Calculated properties

Q: What does OFR2 give for tetragonal MnRh$_{2}$Sb (I4/mmm, #139)?
A: The cell volume (8 atoms) is 119.9 Å³ and the volume per atom is 14.99 Å³.

Task: estimate the r2SCAN meta-GGA result for orthorhombic W$_{2}$CoNiSi$_{2}$ (Ama2, #40).
Answer: unit cell volume 290.2 Å³ and number of atoms in the cell 24

Task: estimate the optB86b-vdW result for hexagonal Ti$_{2}$GaN (P6$_{3}$/mmc, #194).
Answer: unit cell volume (8 atoms) 102.9 Å³

Task: estimate the PBEsol, at 300 K with vibrations, on the crystal relaxed again in that result for rocksalt YbTe.
Answer: cell volume V (8 atoms) 237.1 Å³

Task: estimate the AM05 result for orthorhombic Eu$_{3}$In$_{2}$P$_{4}$ (Pnnm, #58).
Answer: unit cell volume (Z = 2) 427.3 Å³ and volume per atom 23.74 Å³

Q: What does DFT (PBE) give for rutile SnO$_{2}$ (P4$_{2}$/mnm, #136)?
A: The unit cell volume (Z = 2) is 75.70 Å³.

Q: What does HSE06+D3 give for monoclinic SO$_{3}$I$_{2}$Cl (C2/m, #12)?
A: The volume of the unit cell is 628.0 Å³ and the number of formula units Z is 4.

Task: estimate the r2SCAN meta-GGA result for monoclinic Co$_{5}$Pt$_{2}$ (C2/m, #12).
Answer: unit-cell volume (14 atoms) 171.9 Å³

Task: estimate the r2SCAN meta-GGA result for hexagonal LaRhPb (P$\bar{6}$2m, #189).
Answer: volume of the conventional unit cell (Z = 3) 216.1 Å³ and volume per atom 24.01 Å³

Task: estimate the PET-OMat-S (machine-learned potential) result for Hf2CN (P4/nmm).
Answer: cell volume (8 atoms) 96.94 Å³

Q: What does DFT (PBEsol) give for trigonal Hg$_{6}$SSe$_{2}$Te$_{3}$ (P3m1, #156) (remark: doubtful)?
A: The volume of the conventional unit cell is 374.0 Å³ and the number of formula units Z is 1.

Task: estimate the r2SCAN meta-GGA result for cubic Tl$_{2}$Pb$_{2}$O$_{3}$ (I2$_{1}$3, #199).
Answer: unit cell volume 792.4 Å³ and number of atoms in the cell 28